Simulation summary

Formula & Space group & System & Method & Solution enthalpy ΔH$_{sol}$ of copper [eV] & Dissolution energy of copper at saturation [eV] & Cu-induced volume change per dopant atom [Å^3] & ΔH$_{sol}$(saturation) − ΔH$_{sol}$(elemental reference) [eV] \\
\hline
orthorhombic BeV$_{2}$Ta$_{3}$Si$_{3}$ & Pnma & isolated Cu impurity & DFT-r2SCAN & -0.28 & -0.18 & 2.4 & 0.10 \\